When the silver vacancy (VAg) in AgCd2InS4 [I-42m, no. 121] (in the growth that favours it most) is calculated with r2SCAN+rVV10 with HSE06 band edges, the formation energy with Fermi level in mid gap is 0.85 eV.

When the sulfur vacancy (VS) in RbSbS2 [P-1, no. 2] (site 2i at 0.33 0.98 0.37, in the growth that favours it most) is calculated with r2SCAN+rVV10 with HSE06 band edges (remark: further charges may be stable), the formation energy with Fermi level in mid gap is 0.89 eV.

We ran r2SCAN with HSE06 band edges on aluminum at the zinc position (AlZn) in CdZn4Se5 [R3m, no. 160] (site 3a at 0 0 0.2, in the growth that favours it most) and found that its formation energy with Fermi level in mid gap is -0.22 eV.

When cobalt at the zinc position (CoZn) in SrZnAsF [P4/nmm, no. 129] (in the growth that favours it most) is calculated with r2SCAN with HSE06 band edges, the formation energy with Fermi level in mid gap is 0.38 eV.

When interstitial Ag in wurtzite AlN [P63mc] (in the growth that favours it most) is calculated with r2SCAN with HSE06 band edges, the formation energy with Fermi level in mid gap is 8.98 eV.

We ran r2SCAN with HSE06 band edges on Cs vacancy in Cs3Y(PO4)2 [P21] (site 2a at 0.01 0 0.3, in the growth that favours it most) (remark: further charges may be stable) and found that its formation energy with Fermi level in mid gap is -0.15 eV.

We ran r2SCAN with HSE06 band edges on aluminum at the magnesium position (AlMg) in Mg2HgZnS4 [I-42m, no. 121] (in the growth that favours it most) (remark: further charges may be stable) and found that its formation energy with Fermi level in mid gap is -0.25 eV.